Computed values

Q: What does r2SCAN give for In2WO6 (P42/mnm, #136)?
A: The formation enthalpy is -2.04 eV per atom.

Task: estimate the r2SCAN result for the (100) surface of KTi2H2F11 (P-1) (ending in 2 F over F, from the bulk band edges).
Answer: valence band maximum below the vacuum level 10.32 eV